Calculated properties

| formula | symmetry | method | result |
|---|---|---|---|
| KYS2 | R-3m | r2SCAN+rVV10 | rms atomic displacement of potassium per Cartesian direction at 298 K 0.118 Å; rms atomic displacement of yttrium per Cartesian direction at 298 K 0.085 Å; rms atomic displacement of sulfur per Cartesian direction at 298 K 0.090 Å |
| Ba2PdF6 | Cmce | DFT-r2SCAN | rms atomic displacement of barium per Cartesian direction at 298 K 0.103 Å; rms atomic displacement of palladium per Cartesian direction at 298 K 0.103 Å; rms atomic displacement of fluorine per Cartesian direction at 298 K 0.156 Å |
| cubic CuFe5O8 | #216 | r2SCAN+U | rms atomic displacement of copper per Cartesian direction at 298 K 0.091 Å; rms atomic displacement of iron per Cartesian direction at 298 K 0.071 Å; rms atomic displacement of oxygen per Cartesian direction at 298 K 0.074 Å |
| cubic MgCu4Sn | #216 | DFT-r2SCAN | rms atomic displacement of magnesium per Cartesian direction at 298 K 0.100 Å; rms atomic displacement of copper per Cartesian direction at 298 K 0.094 Å; rms atomic displacement of tin per Cartesian direction at 298 K 0.087 Å |
| triclinic BaCuP2O7 | #2 | DFT-r2SCAN | rms atomic displacement of barium per Cartesian direction at 298 K 0.094 Å; rms atomic displacement of copper per Cartesian direction at 298 K 0.087 Å; rms atomic displacement of phosphorus per Cartesian direction at 298 K 0.079 Å; rms atomic displacement of oxygen per Cartesian direction at 298 K 0.102 Å |
| monoclinic Ba3Mg2As4 | #12 | r2SCAN+rVV10 | rms atomic displacement of barium per Cartesian direction at 298 K 0.105 Å; rms atomic displacement of magnesium per Cartesian direction at 298 K 0.102 Å; rms atomic displacement of arsenic per Cartesian direction at 298 K 0.101 Å |
| CaMg6ZnO8 | P4/mmm | DFT-r2SCAN | rms atomic displacement of calcium per Cartesian direction at 298 K 0.057 Å; rms atomic displacement of magnesium per Cartesian direction at 298 K 0.070 Å; rms atomic displacement of zinc per Cartesian direction at 298 K 0.069 Å; rms atomic displacement of oxygen per Cartesian direction at 298 K 0.070 Å |
| northupite (Na3Mg(CO3)2Cl) | - | DFT-r2SCAN | rms atomic displacement of sodium per Cartesian direction at 298 K 0.122 Å; rms atomic displacement of magnesium per Cartesian direction at 298 K 0.086 Å; rms atomic displacement of carbon per Cartesian direction at 298 K 0.082 Å; rms atomic displacement of oxygen per Cartesian direction at 298 K 0.104 Å; rms atomic displacement of chlorine per Cartesian direction at 298 K 0.144 Å |
| rhombohedral Na3Tl3CaI8 | #166 | r2SCAN+rVV10 | rms atomic displacement of sodium per Cartesian direction at 298 K 0.188 Å; rms atomic displacement of thallium per Cartesian direction at 298 K 0.189 Å; rms atomic displacement of calcium per Cartesian direction at 298 K 0.161 Å; rms atomic displacement of iodine per Cartesian direction at 298 K 0.169 Å |
| cubic CaB6 | #221 | DFT-r2SCAN | rms atomic displacement of calcium per Cartesian direction at 298 K 0.113 Å; rms atomic displacement of boron per Cartesian direction at 298 K 0.067 Å |
| tetragonal MnHf(AsO4)2 | #119 | r2SCAN+U | rms atomic displacement of manganese per Cartesian direction at 298 K 0.076 Å; rms atomic displacement of hafnium per Cartesian direction at 298 K 0.058 Å; rms atomic displacement of arsenic per Cartesian direction at 298 K 0.061 Å; rms atomic displacement of oxygen per Cartesian direction at 298 K 0.088 Å |
| rhombohedral Bi2TeS2 | #160 | r2SCAN+rVV10 | rms atomic displacement of bismuth per Cartesian direction at 298 K 0.114 Å; rms atomic displacement of tellurium per Cartesian direction at 298 K 0.109 Å; rms atomic displacement of sulfur per Cartesian direction at 298 K 0.116 Å |
| tetragonal Pu2Pd2In | #127 | DFT-r2SCAN | rms atomic displacement of plutonium per Cartesian direction at 298 K 0.095 Å; rms atomic displacement of palladium per Cartesian direction at 298 K 0.108 Å; rms atomic displacement of indium per Cartesian direction at 298 K 0.107 Å |
| rhombohedral TlHoS2 | #166 | r2SCAN+rVV10 | rms atomic displacement of thallium per Cartesian direction at 298 K 0.147 Å; rms atomic displacement of holmium per Cartesian direction at 298 K 0.087 Å; rms atomic displacement of sulfur per Cartesian direction at 298 K 0.093 Å |
| post-perovskite CaIrO3 | - | DFT-r2SCAN | rms atomic displacement of calcium per Cartesian direction at 298 K 0.076 Å; rms atomic displacement of iridium per Cartesian direction at 298 K 0.051 Å; rms atomic displacement of oxygen per Cartesian direction at 298 K 0.071 Å |
| monoclinic SrSn2Cl6·5H2O | #15 | r2SCAN+rVV10 | rms atomic displacement of strontium per Cartesian direction at 298 K 0.124 Å; rms atomic displacement of tin per Cartesian direction at 298 K 0.151 Å; rms atomic displacement of oxygen per Cartesian direction at 298 K 0.154 Å; rms atomic displacement of hydrogen per Cartesian direction at 298 K 0.223 Å; rms atomic displacement of chlorine per Cartesian direction at 298 K 0.160 Å |
| tetragonal Sr2CrO3Br | #129 | r2SCAN+U+rVV10 | rms atomic displacement of strontium per Cartesian direction at 298 K 0.080 Å; rms atomic displacement of chromium per Cartesian direction at 298 K 0.064 Å; rms atomic displacement of oxygen per Cartesian direction at 298 K 0.088 Å; rms atomic displacement of bromine per Cartesian direction at 298 K 0.098 Å |
| hexagonal LiBaAs | #187 | r2SCAN+rVV10 | rms atomic displacement of lithium per Cartesian direction at 298 K 0.126 Å; rms atomic displacement of barium per Cartesian direction at 298 K 0.105 Å; rms atomic displacement of arsenic per Cartesian direction at 298 K 0.104 Å |
| tetragonal Cs2AsOF5 | #107 | DFT-r2SCAN | rms atomic displacement of cesium per Cartesian direction at 298 K 0.163 Å; rms atomic displacement of arsenic per Cartesian direction at 298 K 0.145 Å; rms atomic displacement of oxygen per Cartesian direction at 298 K 0.170 Å; rms atomic displacement of fluorine per Cartesian direction at 298 K 0.181 Å |
| rhombohedral MnZr4(PO4)6 | #148 | r2SCAN+U | rms atomic displacement of manganese per Cartesian direction at 298 K 0.113 Å; rms atomic displacement of zirconium per Cartesian direction at 298 K 0.070 Å; rms atomic displacement of phosphorus per Cartesian direction at 298 K 0.075 Å; rms atomic displacement of oxygen per Cartesian direction at 298 K 0.110 Å |
| Ag2MgGeS4 | I-4 | DFT-r2SCAN | rms atomic displacement of silver per Cartesian direction at 298 K 0.180 Å; rms atomic displacement of magnesium per Cartesian direction at 298 K 0.127 Å; rms atomic displacement of germanium per Cartesian direction at 298 K 0.103 Å; rms atomic displacement of sulfur per Cartesian direction at 298 K 0.124 Å |
| orthorhombic YScSe3 | #62 | DFT-r2SCAN | rms atomic displacement of yttrium per Cartesian direction at 298 K 0.112 Å; rms atomic displacement of scandium per Cartesian direction at 298 K 0.094 Å; rms atomic displacement of selenium per Cartesian direction at 298 K 0.102 Å |
| triclinic BaSr2CuF8 | #2 | DFT-r2SCAN | rms atomic displacement of barium per Cartesian direction at 298 K 0.098 Å; rms atomic displacement of strontium per Cartesian direction at 298 K 0.097 Å; rms atomic displacement of copper per Cartesian direction at 298 K 0.112 Å; rms atomic displacement of fluorine per Cartesian direction at 298 K 0.129 Å |
| CsAgF3 | I4/mcm | DFT-r2SCAN | rms atomic displacement of cesium per Cartesian direction at 298 K 0.126 Å; rms atomic displacement of silver per Cartesian direction at 298 K 0.095 Å; rms atomic displacement of fluorine per Cartesian direction at 298 K 0.137 Å |